Simulation summary

crystal, symmetry, theory, magnetic moment per formula unit [μB]
Zr3N4, Cmcm, r2SCAN meta-GGA, 0.00
BaCaGa4O8, Imm2, r2SCAN meta-GGA, 0.00
AlS, P63/mmc, r²SCAN+D4, 0.00
Ti3TaC2N2, R-3m, DFT (PBE), 0.00